rhombohedral AmEuO₄ in #166 was studied in HSE06 hybrid DFT, where its theoretical bandgap equals 0.3 eV.

Within HSE06 hybrid DFT, a Cr_{Si} center in 4H-carborundum (Wyck. 2b, frac. coords. 1/3 2/3 0.25) is found to have a ZPL energy for hole capture by the -1 charge state of 2.38 eV, a relaxation energy E_rel (hole capture, initial charge -1) of 0.38 eV, a mean energy of the phonons coupled to hole capture by a centre of charge -1 of 90 meV, a lower-bound Huang-Rhys factor for capture of a hole by the defect with charge -1 of 4.2, a classical barrier for nonradiative hole capture in charge state -1 of 2.67 eV and a vertical emission energy for radiative hole capture by the -1 state of 2.01 eV.

Within r2SCAN meta-GGA, ZnY₂S₄ thiospinel is found to have a mean energy of the longitudinal polar phonons of 39 meV.

Within HSE06 hybrid DFT, the (010) surface of Mg2Ta2O7 in P-1 (10.3 Å film) is found to have a theoretical E_g (direct) of 5.821 eV.

Within r2SCAN+SOC, positive charge carriers (holes) in triclinic Al₂ZnTe₃Se in #1 is found to have a 300 K Seebeck coefficient when doped to 1e+18 carriers per cubic centimeter of 449 μV K⁻¹, a 300 K Seebeck coefficient when doped to 1e+19 carriers per cubic centimeter of 261 μV K⁻¹, a 300 K Seebeck coefficient when doped to 1e+20 carriers per cubic centimeter of 126 μV K⁻¹ and a 300 K Seebeck coefficient when doped to 1e+21 carriers per cubic centimeter of 65 μV K⁻¹.

Within r2SCAN+U, rhombohedral Cr₃FeMn₂O₈ in #166 is found to have a ρ of 4.91 g cm⁻³ and a formation energy with respect to competing phases of 3 meV/atom.

ScRhO3 in Pnma was studied in r2SCAN shifted to the HSE06 gap, where its direct absorption onset at α = 1 μm⁻¹ equals 3.03 eV, its theoretical energy difference ΔE (absorption onset minus band gap) equals 0.15 eV, its direct absorption onset at α = 10 μm⁻¹ equals 3.39 eV, its α_dir(589 nm) equals 0.00 per μm and its ideal solar cell efficiency for a 0.5 μm thick absorber with direct absorption only equals 4.5 %.

Within r2SCAN meta-GGA, TmRhIn in P-62m is found to have a number of 5d electrons per thulium atom in filled states of 2.0, a mean energy of the filled thulium 5d states measured from the Fermi level of -2.47 eV, a number of 4d electrons per rhodium atom in filled states of 8.5, a mean energy of the filled rhodium 4d states measured from the Fermi level of -2.31 eV, a number of 5s electrons per indium atom in filled states of 1.1 and a mean energy of the filled indium 5s states measured from the Fermi level of -6.10 eV.

CuTa2O6 in Imm2 was studied in r2SCAN meta-GGA, where its energy offset ΔE to the next same-spin valence band equals 0.00 eV.

Within HSE06 hybrid DFT, monoclinic TaGaSrO₅ in #15 is found to have a theoretical minimum direct energy gap of 5.32 eV, a bandgap calculated with spin–orbit coupling (SOC) of 5.22 eV and a theoretical minimum direct band gap with spin-orbit coupling of 5.29 eV.

Within r2SCAN meta-GGA, the orthorhombic ZnNi₂La₂ (1 0 1) surface in #71 (top layer half a layer of Zn, then La) is found to have a mean in-plane tensile surface stress of 1.4 N/m.

Within HSE06 hybrid DFT, orthorhombic CoZrMg in #63 (P = 3 GPa) is found to have a theoretical bandgap of 0.0 eV.

Within MACE-MPA-0 (machine-learned potential), orthorhombic Si₁₃C in #44 is found to have an isotropic shear modulus μ (Hill approximation) of 45.23 GPa, an aggregate Young's modulus Y (VRH) of 113.6 GPa, a ν_H of 0.256, a theoretical Vickers hardness (H_v, empirical model) of 6.829 GPa, a polycrystalline longitudinal sound velocity of 7.638 km s⁻¹ and a shear sound speed (polycrystalline) of 4.372 km s⁻¹.

Within r2SCAN meta-GGA, CaMnSiH in P4/nmm (remark: the magnetic order is undecided) is found to have a largest atomic magnetic moment of 2.57 μ_B, a magnetic polarization J of 0.00 T, an absolute spin polarisation at the Fermi level of 0.00 % and an energy by which FM order is favored over the best competing order of -1.7 meV per magnetic atom.

hexagonal Ga₂Mg in #194 was studied in r2SCAN meta-GGA, where its spectral reflectance R(λ) at 450 nm equals 72 %, its spectral reflectance R(λ) at 550 nm equals 75 %, its spectral reflectance R(λ) at 633 nm equals 72 % and its spectral reflectance R(λ) at 650 nm equals 70 %.

NaNO2 in Imm2 (at 5 GPa) was studied in HSE06@PBE, where its theoretical E_g (direct) equals 4.408 eV. Experimentally, NaNO2 (Imm2) at ambient pressure has an optical gap of 3.14 eV (293 K).

Within r2SCAN meta-GGA, tetragonal InTaRu₂ in #123 is found to have a ΔH_f of -0.3 eV per atom.

Within PET-MAD-S 1.6 (machine-learned potential), trigonal Bi₂Zn₂Sr in #164 is found to have an elastic stiffness constant C44 of 5.27 GPa, a ν_H of 0.350, a polycrystalline longitudinal sound velocity of 2.770 km s⁻¹, a shear sound speed (polycrystalline) of 1.330 km s⁻¹ and an elastic-constant Debye temperature T_D of 144.3 K.

Within r2SCAN meta-GGA, hexagonal TiZrCSe in #187 is found to have a mean Zr Bader volume of 12.8 Å3, a mean Ti Bader volume of 9.3 Å3, a mean C Bader volume of 14.8 Å3 and a mean Se Bader volume of 22.9 Å3.

A V_{Be} center in beta-beryllium monoxide (under the most favorable growth conditions for the defect) was studied in r2SCAN with HSE06 band edges, where its defect formation enthalpy with the Fermi energy at midgap equals 0.17 eV.

Within r2SCAN meta-GGA, triclinic Rb₂B₁₀O₁₄(OH)₄·H₂O in #2 is found to have a mean Rb Bader volume of 27.4 Å3, a mean H Bader volume of 1.8 Å3, a mean B Bader volume of 1.4 Å3 and a mean O Bader volume of 16.6 Å3.

Within r2SCAN with HSE06 band edges, Li vacancy in Li2W2O7 in P-1 (site 2i at 0.31 0.24 0.4) is found to have a ZPL of the conduction-band-to-defect transition (initial charge state 0) of 3.73 eV, a relaxation energy for electron capture in charge state 0 of 1.25 eV, a mean energy of the phonons coupled to electron capture by a center of charge 0 of 60 meV, a lower-bound Huang-Rhys factor for capture of an electron by the defect with charge 0 of 20.7, a classical electron capture barrier for charge state 0 of 1.23 eV and a free-to-bound emission peak (radiative electron capture, initial q = 0) of 2.48 eV.

a-In₀.₆₉Mg₀.₂₆W₀.₀₅O₁.₄₄₅ was studied in r2SCAN meta-GGA (remark: a learned potential made the glass), where its static relative permittivity ε_r equals 16.7.

Within r2SCAN with HSE06 band edges, a V_{Rh} center in orthorhombic TaRhSr₄O₈ in #65 (remark: further charges may be stable) is found to have an ε(-3/-2) − E_v of 1.07 eV and an E_c − ε(-3/-2) of 2.43 eV.

Within r2SCAN meta-GGA, monoclinic HfGd₂O₅ in #15 is found to have a square root of the a-axis mean-square displacement of O at 298 K of 0.096 Å, a root-mean-square displacement of oxygen atoms along b at 298 K of 0.091 Å and a root mean square atomic displacement (O, ∥ c, 298 K) of 0.102 Å.

Within r2SCAN+D3(BJ), Sr2AlTaO6 in Fm-3m (on the lattice of Ba2AlTaO6) is found to have a frequency of the lowest Γ-point optical mode (negative values denote imaginary frequencies) of 68.14 cm^-1, an average ε_∞ of 4.007, a long-wavelength refractive index n_∞ averaged over polarisation directions of 2.002 and a linear birefringence (e-ray index minus o-ray index) of 0.000.

Within r2SCAN+rVV10 with HSE06 band edges, a hexagonal Pm (0001) contact on rhombohedral MgCN₂ (011̄2) (remark: this method failed a lab check: a barrier's change between two metals on one substrate; 4f levels left out) is found to have an n-type SBH of 1.38 eV and a p-type SBH of 3.65 eV.

Within HSE06 hybrid DFT, a random alloy of W0.75Rh0.25O2 in P42/mnm is found to have a theoretical bandgap of 0.0 eV.

Within WC, B2 PdMn (-2.4% (001) biaxial strain) (remark: not the ground state; doubtful) is found to have a strain energy of -2.842 meV/atom.

Within r2SCAN meta-GGA, La4Ni3Sn in Pmm2 is found to have a Sn-site V_zz of 3.69 ×10²¹ V/m² and a η_Q(Sn) of 0.85.

Within r2SCAN meta-GGA, tetragonal In₈CoHo₂ in #123 is found to have an average Ho vibrational frequency ω_av of 98 cm^-1, an average Co vibrational frequency ω_av of 167 cm^-1 and an average In vibrational frequency ω_av of 104 cm^-1.

Within r2SCAN meta-GGA, tetragonal PdRuLa₂ in #123 is found to have a ΔH_f of -0.5 eV per atom.